DFT results

At the r2SCAN with spin–orbit coupling level, hole carriers in tetragonal AgHg2BSe4 (#82) (remark: The undoped crystal's own electrons and holes change the coefficient by 10 μV/K or more up to 10¹⁸ per cm³ at 300 K, up to 10¹⁹ at 600 K and up to 10²⁰ at 900 K, and the second set's often at heavier doping and lower temperature too. Those values, of which some even have their sign reversed, hang on the gap, and on giving electrons and holes the same relaxation time. r2SCAN usually makes a gap too narrow. HSE06 gives these bands a gap of 0.59 eV) shows a (S²σ/τ)_max at room temperature of 20 ×10¹⁰ W/(m K² s), a (S²σ/τ)_max at T = 600 K of 50 ×10¹⁰ W/(m K² s) and a (S²σ/τ)_max at T = 900 K of 67 ×10¹⁰ W/(m K² s).
According to r2SCAN+rVV10 with HSE06 band edges, a H(i) center in rhombohedral MgCd4S5 (#160) (in the growth that favours it most) has a formation energy in the +1 charge state with the Fermi level at the valence band maximum of 0.21 eV and a formation energy in the -1 charge state with the Fermi level at the valence band maximum of 3.86 eV.
At the DFT (r2SCAN) level, tetragonal ScCoGa5 (#123) shows a ΔHf of -0.4 eV per atom.
According to vdW-DF2, trigonal Hf3Pt2SSe9 (#156) has a ΔHf of -1.0 eV per atom.
At the DFT (r2SCAN) level, orthorhombic Sr2C3 (#43) (remark: signs depend on the cell's orientation) shows an electro-optical coefficient r33 of 4.18 pm/V, an electro-optical coefficient r42 of 2.66 pm/V, an electro-optical coefficient r23 of 2.35 pm/V, an electro-optical coefficient r13 of 1.75 pm/V and an electro-optical coefficient r51 of 0.99 pm/V.
According to DFT (r2SCAN), Sc4N2Se3 (C2/m) has a gravimetric heat capacity at constant volume (298 K) of 0.432 J g⁻¹ K⁻¹.
According to DFT (r2SCAN), cubic Li2Ni3F8 (#212) has a maximum magnetic moment on an individual atom of 1.71 μ_B, a saturation magnetic polarisation Js of 0.48 T and a lowest energy among non-FM spin configurations, referenced to FM of 1 meV per magnetic atom.
At the r2SCAN+rVV10 level, Gd2TeS2 (P-3m1) shows a TN of 6.4 K, a magnetic ordering temperature in the mean-field approximation of 10 K, a Curie–Weiss temperature of -15 K, a bandwidth of the spin-wave dispersion of 1.1 meV, a maximum magnon velocity of 0.54 km s⁻¹ and a slowest magnon speed of 0.33 km s⁻¹.
According to DFT (r2SCAN), monoclinic AgBSe2 (#9) has an E above hull of 73 meV per atom, a cohesive energy per atom of 3.64 eV per atom and a crystallographic density Dx of 4.93 g/cm^3.
At the DFT (r2SCAN) level, tetragonal LaAg4Sn2 (#136) shows an Ag–Sn nearest-neighbor distance of 2.80 angstrom and a La–Sn nearest-neighbor distance of 3.36 angstrom.
At the r2SCAN+U level, Li4NiSeO6 (C2) shows an E above hull of 0.0 meV per atom and a crystallographic density Dx of 4.23 g/cm^3.
At the DFT (r2SCAN) level, the (001) surface of CuCrSnS4 (Imma) (ending in Cu over Cr2S4, from the bulk band edges) shows a surface ionization potential of 5.5 eV.
At the r2SCAN with HSE06 band edges level, a Mg(Ga) center in orthorhombic Ba2InGaO5 (#74) (remark: further charges may be stable) shows an E_ZPL (electron capture, initial charge 0) of 2.56 eV, a dFC (electron capture, initial charge state 0) of 0.97 eV, a mean energy of the phonons coupled to electron capture by a center of charge 0 of 45 meV, a lower bound on the Huang–Rhys factor S for electron capture in charge state 0 of 21.6, a classical ΔEb for nonradiative electron capture at charge 0 of 0.64 eV and a luminescence band maximum for radiative capture of an electron by the defect with charge 0 of 1.59 eV.
According to DFT (r2SCAN), cubic Pd7Cu (#225) has a CIELAB lightness L* of 87, a redness (a*) of 1, a colour coordinate b* of 3 and a C* of 3.
According to DFT (r2SCAN), rhombohedral MgS (#160) (at 600 K) has a κph of 14 W/m-K, a lattice thermal conductivity without isotope scattering of 14 W/m-K, a polycrystalline lattice thermal conductivity (100 nm grain size) of 9.5 W/m-K, a phononic thermal diffusivity of 7.9 mm²/s, a CV of 1.76 MJ/(m³ K) and a mode-heat-capacity-weighted average anharmonic linewidth as a percentage of frequency of 1.9.
According to r2SCAN+rVV10, tetragonal Y5GeBi4 (#87) has a ΔHf of -1.1 eV per atom.
According to r2SCAN+rVV10, CrVS4 (P-6m2) has a Cr 3d electron count per atom (filled states) of 5.0, a normalized first moment of the occupied Cr 3d projected density of states about the VBM of -2.73 eV, a V 3d electron count per atom (filled states) of 3.8, a normalized first moment of the occupied V 3d projected density of states about the VBM of -2.73 eV, a S 3p electron count per atom (filled states) of 4.4 and a normalized first moment of the occupied S 3p projected density of states about the VBM of -3.39 eV.
According to r2SCAN+D3(BJ), triclinic C18H12Br4 (#2) (-1.2% biaxial strain in the (001) plane) (remark: doubtful) has a me* of 0.58 m0.
At the DFT (r2SCAN) level, tetragonal Ba5Zn4Ga (#123) shows a plasma energy ħω_p of 4.04 eV, a root-mean-square Fermi velocity of 5.74 ×10⁵ m/s, a ρ0 × λ of 17.9 ×10⁻¹⁶ Ω m², a lowest free-carrier plasma energy of 3.46 eV, a maximum plasma frequency of 4.29 eV and a ρλ along the most favorable axis of 15.3 ×10⁻¹⁶ Ω m².
At the SevenNet-l3i5+D3(BJ) (machine-learned potential) level, rhombohedral COSe (#160) shows a ΔHf of -0.3 eV per atom.
According to r2SCAN+U, orthorhombic MnCr2TeO8 (#65) has a modulus of rigidity of 121 GPa, a Young's modulus E of 308 GPa, a ν of 0.27, a crystallographic density Dx of 5.65 g/cm^3, a bulk modulus under hydrostatic loading of 219 GPa and a Ranganathan–Ostoja-Starzewski anisotropy index of 1.8.
According to MACE-MPA-0+D3(BJ) (machine-learned potential), rhombohedral PtN2O2 (#166) (remark: doubtful: it relaxed to a cell whose proportions differ from the given one's by over 8%) has a C44 of 8.39 GPa and a VRH Poisson's ratio of 0.267.
At the DFT (r2SCAN) level, tetragonal SrRh2Ge2 (#139) (remark: metallic, and in good metals electrons carry most of the heat) shows an electronic thermal conductivity κe at room temperature estimated using the Wiedemann-Franz law of 48 W/m-K, a B/G of 1.52, a longitudinal sound velocity vL of 4.71 km s⁻¹, a S-wave velocity VS of 2.79 km s⁻¹, an average acoustic velocity of 3.09 km s⁻¹, a ΘD of 345 K and a theoretical minimum κL of 0.80 W/m-K.
At the RPBE level, the (1 1 0) tetragonal Ni5InAl4 surface (#123) shows an adsorption energy of atomic hydrogen at the GGA-RPBE level of -0.24 eV, an adsorption energy of atomic oxygen at the GGA-RPBE level of -0.39 eV and a RPBE adsorption energy difference E_ads(H) − E_ads(O) of 0.14 eV.